compound	space group	functional	result
Cs2Li2SnBr6	No. 12	r2SCAN+rVV10	Cs 5p PDOS per atom integrated over occupied states 6.0; Cs 5p-band center vs. VBM (occupied states) -7.64 eV; Sn 5s PDOS per atom integrated over occupied states 2.0; Sn 5s-band center vs. VBM (occupied states) -4.84 eV; Sn 5p PDOS per atom integrated over occupied states 1.4; Br 4p PDOS per atom integrated over occupied states 5.6
KNpN2	C2/m	r2SCAN meta-GGA	K 3p PDOS per atom integrated over occupied states 6.0; K 3p-band center vs. VBM (occupied states) -14.71 eV; Np 6d PDOS per atom integrated over occupied states 1.8; Np 6d-band center vs. VBM (occupied states) -3.25 eV; Np 5f PDOS per atom integrated over occupied states 4.0; Np 5f-band center vs. VBM (occupied states) -0.96 eV